Simulation summary

Compound, Space group, Theory, Color coordinate L*, a*, Color parameter b*, C*ab
RhPd2Cu, R3m, r²SCAN, 86, 0.00, 1, 1